Computed values

Calculations on Al2Ga4BiScN8 (space group Pm) with MACE-MPA-0 (machine-learned potential) yield a unit cell volume of 202.2 Å³ and a number of atoms in the cell of 16. Calculations on fluorite-type PtAl2 (space group Fm-3m) with DFT (PBEsol) yield a unit-cell volume of 205.0 Å³ and a number of atoms in the cell of 12.